Compound	Space group	Functional	Result
quartz-type BAsO4	-	DFT (r2SCAN)	powder d 1.33 pm/V; largest d with pump and harmonic polarised alike 1.92 pm/V; Miller ratio 0.150 pm/V
HPC-Bi2O3	-	DFT (r2SCAN)	powder d 13.7 pm/V; largest d with pump and harmonic polarised alike 30.8 pm/V; Miller ratio 0.061 pm/V
YInTe3	Ama2	DFT (r2SCAN)	powder d 34.5 pm/V; largest d with pump and harmonic polarised alike 61.4 pm/V; Miller ratio 0.118 pm/V
Na(C2H5O2N)(NO3)	Cc	DFT (r2SCAN)	powder d 0.45 pm/V; largest d with pump and harmonic polarised alike 0.92 pm/V; Miller ratio 0.221 pm/V
LaP3O9	C2221	DFT (r2SCAN)	powder d 0.38 pm/V; largest d with pump and harmonic polarised alike 0.52 pm/V; Miller ratio 0.083 pm/V
BaSc2F8	C2	DFT (r2SCAN)	powder d 0.41 pm/V; largest d with pump and harmonic polarised alike 0.63 pm/V; Miller ratio 0.175 pm/V
MgTiMoO6	P42nm	DFT (r2SCAN)	powder d 7.23 pm/V; largest d with pump and harmonic polarised alike 11.4 pm/V; Miller ratio 0.041 pm/V
Y(CO3)F	P-62m	DFT (r2SCAN)	powder d 0.40 pm/V; largest d with pump and harmonic polarised alike 0.58 pm/V; Miller ratio 0.045 pm/V
MgGeF4	C2	DFT (r2SCAN)	powder d 0.57 pm/V; largest d with pump and harmonic polarised alike 1.14 pm/V; Miller ratio 0.205 pm/V
AlPO4	C2	DFT (r2SCAN)	powder d 0.08 pm/V; largest d with pump and harmonic polarised alike 0.12 pm/V; Miller ratio 0.077 pm/V
LaY15O24	C2	DFT (r2SCAN)	powder d 0.18 pm/V; largest d with pump and harmonic polarised alike 0.31 pm/V; Miller ratio 0.008 pm/V
Sr3Ga3Ge2NbO14	P321	DFT (r2SCAN)	powder d 0.79 pm/V; largest d with pump and harmonic polarised alike 1.14 pm/V; Miller ratio 0.054 pm/V
Bi7Ta3O18	P1	DFT (r2SCAN)	powder d 1.48 pm/V; largest d with pump and harmonic polarised alike 2.51 pm/V; Miller ratio 0.015 pm/V
CdMoTeO6	P-421m	DFT (r2SCAN)	powder d 4.77 pm/V; largest d with pump and harmonic polarised alike 6.52 pm/V; Miller ratio 0.110 pm/V
Ag2CdSiTe2Se2	C2	DFT (r2SCAN)	powder d 72.4 pm/V; largest d with pump and harmonic polarised alike 128 pm/V; Miller ratio 0.191 pm/V
SrAl2SiO3N2	P212121	DFT (r2SCAN)	powder d 0.65 pm/V; largest d with pump and harmonic polarised alike 0.89 pm/V; Miller ratio 0.055 pm/V
BaCaAuBi	F-43m	DFT (r2SCAN)	powder d 89.9 pm/V; largest d with pump and harmonic polarised alike 123 pm/V; refractive index 4.72; Miller ratio 0.009 pm/V
zinc-blende GeSi	-	DFT (r2SCAN)	powder d 4.85 pm/V; largest d with pump and harmonic polarised alike 6.62 pm/V; refractive index 3.597; Miller ratio 0.003 pm/V
SrBi4S7	Cm	DFT (r2SCAN)	powder d 51.8 pm/V; largest d with pump and harmonic polarised alike 81.1 pm/V; Miller ratio 0.074 pm/V
SnTa2O6	C2/c	DFT (r2SCAN)	powder d 0.00 pm/V; largest d with pump and harmonic polarised alike 0.00 pm/V
Mg3HgSe4	Pmn21	DFT (r2SCAN)	powder d 8.56 pm/V; largest d with pump and harmonic polarised alike 16.1 pm/V; Miller ratio 0.118 pm/V
KLaGeSe4	P21	DFT (r2SCAN)	powder d 8.44 pm/V; largest d with pump and harmonic polarised alike 20.3 pm/V; Miller ratio 0.103 pm/V
Cs3(BH4)(B12H12)	P23	DFT (r2SCAN)	powder d 0.02 pm/V; largest d with pump and harmonic polarised alike 0.03 pm/V; refractive index 1.541; Miller ratio 0.007 pm/V
SrNiTeO6	P312	DFT (r2SCAN)	powder d 9.49 pm/V; largest d with pump and harmonic polarised alike 13.7 pm/V; Miller ratio 0.180 pm/V